First-principles data

According to r²SCAN, CaNiGe2 in Cmcm, No. 63 has an elastic stiffness C44 of 56.1 GPa, an elastic stiffness C55 of 37.0 GPa and an elastic stiffness C66 of 37.7 GPa.

According to PBEsol, Na3InP2 in Ibam, No. 72 has a directional harmonic mean hole mass ⟨1/mh*⟩⁻¹ of 0.340 m_e, a polycrystalline shear modulus in the Voigt-Reuss-Hill approximation of 8.71 GPa, a polycrystalline Young's modulus (Hill) of 22.76 GPa, a VRH Poisson's ratio of 0.306 and a vL (polycrystal) of 3.343 km s⁻¹.

According to r2SCAN+rVV10 with HSE06 band edges, a missing Y atom (v_Y) in YBiSe3 in P21/m, No. 11 (remark: further charges may be stable) has a (-/+) CTL above the VBM of 0.52 eV, a (-/+) CTL below the CBM of 1.40 eV, a (3-/-) CTL above the VBM of 0.54 eV and a (3-/-) CTL below the CBM of 1.38 eV.

According to HSE06, AuInSb2 in P4mm, No. 99 has a computed bandgap energy of 0.00 eV.

According to PBEsol, La2FeAlO6 in I4/m, No. 87 (+1.5% biaxial strain in the (001) plane) (remark: not the ground state) has a lowest Γ-point phonon frequency excluding acoustic modes (imaginary reported as negative) of -92.89 cm-1.

At the r2SCAN+rVV10 level, the orthorhombic zirconium digermanide (010)/cubic SnF3(100) interface (remark: this method failed a lab check: work of separation) shows an ideal work of separation (W_sep) of 1.75 J/m2.

According to r²SCAN, CuRuO3 in Imm2 has a formation energy of -0.93 eV per atom.

At the r2SCAN+rVV10 level, PdVTe4 in Cm, No. 8 shows a magnitude of CQ(V) of 3.67 MHz and a highest zero-field quadrupole resonance frequency of the V nuclei of 0.785 MHz.

At the r2SCAN+rVV10 level, Cs4UNp3Se8 in R-3m, No. 166 shows an avg. Bader charge (Cs) of 0.77 e, an avg. Bader charge (U) of 1.86 e, an avg. Bader charge (Np) of 1.79 e and an avg. Bader charge (Se) of -1.29 e.

According to r²SCAN, YSb3O9 in P21/m, No. 11 (at 600 K) has a lattice thermal conductivity along the a axis within a single 100 nm grain of 4.1 W m⁻¹ K⁻¹, a lattice thermal conductivity along the b axis within a single 100 nm grain of 5.7 W m⁻¹ K⁻¹ and a grain-interior phonon thermal conductivity parallel to c at 100 nm grain size of 3.8 W m⁻¹ K⁻¹.

At the r²SCAN level, the (10-10) surface plane of AlN shows a surface energy γ of 2.42 J/m2.

At the r²SCAN level, LiSr2OsN4 in P21/m, No. 11 shows a computed lowest direct bandgap of 0.19 eV and a computed SOC-corrected band gap of 0.14 eV.